Computed values

| formula | space group | theory | result |
|---|---|---|---|
| Ba3PuTi2O9 | P-3m1 | DFT (r2SCAN) | conventional cell volume (15 atoms) 210.9 Å³ |
| VZr | #221 | MACE-MPA-0 (machine-learned potential) | unit cell volume (2 atoms) 37.02 Å³; volume per atom 18.51 Å³ |
| LiYbSb | #62 | r2SCAN+rVV10 | conventional cell volume 278.5 Å³; number of atoms in the cell 12; volume per atom 23.21 Å³ |
| HfZrCoNi | #38 | DFT (r2SCAN) | cell volume 128.0 Å³; number of atoms in the cell 8 |